Calculated properties

DFT (PBEsol) predicts that alpha-Sb5O7I (remark: it relaxed far from the starting structure) has a volume of the unit cell of 969.8 Å³ and a number of formula units Z of 4.

PET-OMat-S (machine-learned potential) predicts that monoclinic Y4Te3S4 (space group C2/m, no. 12) has a conventional cell volume (Z = 2) of 615.4 Å³.

r2SCAN+rVV10 predicts that trigonal SrMg2N2 (space group P-3m1, no. 164) has a volume of the conventional unit cell (Z = 1) of 71.00 Å³ and a volume per atom of 14.20 Å³.

r2SCAN meta-GGA predicts that monoclinic K2Tc3Se6 (space group C2/c, no. 15) has a unit cell volume (88 atoms) of 2168 Å³ and a volume per atom of 24.64 Å³.

LAK gives orthorhombic CsPbBr3 (remark: it relaxed far from the starting structure) a conventional cell volume (20 atoms) of 825.2 Å³ and a volume per atom of 41.26 Å³.

r2SCAN meta-GGA gives tetragonal YPtAl5 (space group P4/mmm, no. 123) a unit cell volume of 127.6 Å³ and a number of atoms in the cell of 7.

HSE06 hybrid DFT gives orthorhombic CaH2F4 (space group Fddd, no. 70) a conventional cell volume of 605.7 Å³ and a number of formula units Z of 8.

r2SCAN meta-GGA gives rock-salt YAs a volume of the unit cell of 197.6 Å³ and a number of formula units Z of 4.

r2SCAN meta-GGA gives trigonal SrLaAu2Ga2 (space group P-3m1, no. 164) a unit-cell volume (6 atoms) of 148.2 Å³ and a volume per atom of 24.70 Å³.

MACE-MPA-0 (machine-learned potential) gives rhombohedral LuInScAlO6 (space group R3, no. 146) a cell volume V (hexagonal axes) of 352.4 Å³ and a number of formula units Z of 3.

optB88-vdW predicts that cubic Ga4P3N (space group P-43m, no. 215) has a cell volume V (8 atoms) of 149.5 Å³.

r2SCAN meta-GGA predicts that Hf6Ti6AlIn3 (space group Fmm2) has a unit cell volume of 1257 Å³ and a number of formula units Z of 4.

DFT (PBEsol) predicts that triclinic Y2W2S9 (space group P-1, no. 2) has a unit cell volume of 550.2 Å³, a number of formula units Z of 2 and a volume per atom of 21.16 Å³.

r2SCAN+rVV10 predicts that tetragonal MnFe2PdNi2 (space group P4/mmm, no. 123) has a unit cell volume of 73.67 Å³ and a number of atoms in the cell of 6.

r2SCAN+rVV10 predicts that MoOCl (space group P21/m) has a unit cell volume of 97.80 Å³, a number of formula units Z of 2 and a volume per atom of 16.30 Å³.

DFT (PBEsol) predicts that IrRh2Ni2Al5 (space group R3m) has a cell volume (hexagonal axes, 30 atoms) of 381.4 Å³ and a volume per atom of 12.71 Å³.

GFN1-xTB (tight binding) predicts that rhombohedral ordered InP0.5As0.5 (space group R3m, no. 160) has a unit-cell volume (hexagonal axes) of 654.4 Å³ and a number of atoms in the cell of 24.

r2SCAN meta-GGA predicts that tetragonal SiS2 (space group I-42d) has a cell volume (Z = 4) of 267.4 Å³ and a volume per atom of 22.28 Å³.

HSE06 hybrid DFT predicts that monoclinic Mg4HgZnO6 (space group C2/m, no. 12) has a cell volume (24 atoms) of 245.9 Å³.

vdW-DF2 gives tetragonal LaFe2SiP (space group I4mm, no. 107) a unit cell volume (10 atoms) of 173.1 Å³.

HSEsol gives rhombohedral Sr3Sc4O9 (space group R3, no. 146) a unit-cell volume (hexagonal axes, Z = 3) of 639.4 Å³.

optB86b-vdW predicts that rhombohedral GeC (space group R-3m, no. 166) has a conventional cell volume (hexagonal axes, 12 atoms) of 152.9 Å³.

PET-MAD-S 1.6 (machine-learned potential) predicts that TaSnC2 (space group P63mc) has a unit cell volume (Z = 2) of 120.9 Å³.

r2SCAN meta-GGA gives rhombohedral Sr2Bi2ZnTi3O12 (space group R3, no. 146) a unit cell volume (hexagonal axes, 120 atoms) of 1495 Å³ and a volume per atom of 12.46 Å³.